Simulation summary

Formula  Space group  Method  Result
tetragonal BaHg2ZnTe4  I-42m  r²SCAN+rVV10  cell volume V 520.8 Å³; number of atoms in the cell 16; volume per atom 32.55 Å³
triclinic Mg4GeN4  P-1  r2SCAN  unit cell volume (Z = 2) 207.4 Å³